Computed values

compound	space group	system	method	κph ∥ a [W/(m K)]	b-direction phonon thermal conductivity kph [W/(m K)]	κL,c [W/(m K)]
MgZnO2	P3m1	at 300 K	r²SCAN	51	51	36